First-principles data

When Ac4Se3STe2 [Cm] (+1% uniaxial strain along [010], other dimensions held) is calculated with r2SCAN, the energy relative to the unstrained structure is 0.796 meV per atom and the σ (uniaxial, tension positive) is 0.722 GPa. When C5H6O2S3Se [P2_1/c] is calculated with r²SCAN+rVV10, the E(VB) − E(VB−1) is 0.00 eV. We ran r²SCAN+U+rVV10 shifted to the HSE06 gap on VNiBr6 [P-31m] and found that its energy at which direct absorption first reaches 10 per micrometre is 1.80 eV and its photovoltaic efficiency limit of a 0.5 μm film from direct optical transitions is 24.6 %. When Ca5VN5 [Pbcm] is calculated with r²SCAN+SOC, the valence-band spin splitting is 0.00 meV, the k-linear spin-splitting coefficient of the valence band is 0.00 eV Å, the CB spin splitting is 0.00 meV and the CB spin-splitting coefficient α is 0.00 eV Å. When Hg2ZnMgO4 [P-1] is calculated with AFQMC, the E_coh is 3.163 eV per atom. We ran r2SCAN on Y3PS6 [Cmc2_1] and found that its compression modulus is 53 GPa. When CsZn4B3O9 [P2/c] is calculated with r2SCAN, the electric field gradient V_zz at Cs is 12.1 ×10²¹ V/m², the (V_xx − V_yy)/V_zz at the Cs site is 0.37, the absolute value of the nuclear quadrupole coupling constant of cesium is 1.00 MHz and the highest NQR transition frequency for Cs is 0.212 MHz. We ran HSE06 on Ni2MgRb3F9 [P-3m1] and found that its largest magnitude of the magnetisation integrated over one Ni-centred atomic sphere is 1.77 Bohr magnetons. We ran r²SCAN's bands with HSE06's correction to the gap (with spin-orbit coupling) on InNaCl4 [P2/c] (temperature: 300, carriers: electrons, doping: 19) and found that its calculated band gap including spin-orbit coupling is 4.45 eV. When MnNiEu2O6 [P2_1/c] is calculated with r²SCAN+U, the electron effective mass at 14° from the a axis is 6.3 m_e, the electron effective mass m_e* at 14° from the (001) normal is 6.5 m_e and the b-axis electron effective mass is 10 m_e. When Hf2AsP [R3m] is calculated with PBEsol, the compression modulus is 145 GPa. We ran r²SCAN+rVV10 on AgPdBr3 [P-1] and found that its nearest-neighbour bond length d(Pd–Br) is 2.45 angstrom and its nearest-neighbour bond length d(Ag–Br) is 2.70 angstrom.